Computed values

Task: estimate the r2SCAN meta-GGA result for Cu1 Ga1 (space group Pnma, No. 62).
Answer: volume 14.0 Å³ per atom

Q: What does HSE06 hybrid DFT give for Sc3 Te5 Tl1 (space group C2/m, No. 12)?
A: The volume is 32.7 Å³ per atom.

Task: estimate the PBEsol+D3 result for Al1 B2 N3 (space group P3m1, No. 156) (under an applied pressure of 10 GPa).
Answer: volume 7.1 Å³ per atom

Task: estimate the r2SCAN+D4 result for Zn2TeCl3 (space group P21/c).
Answer: volume 26.4 Å³ per atom